MgO–ZrO2 glass (50 mol% MgO, 50 mol% ZrO2) was studied in r2SCAN+rVV10 (remark: a learned potential made the glass), where its Cahill-Watson-Pohl minimum thermal conductivity at T = 300 K equals 1.2 W/m·K, its glass-limit thermal conductivity from Cahill's formula for T ≫ Θ_D equals 1.4 W/m·K, its longitudinal speed of sound equals 6.44 km s⁻¹ and its shear wave speed equals 3.43 km s⁻¹.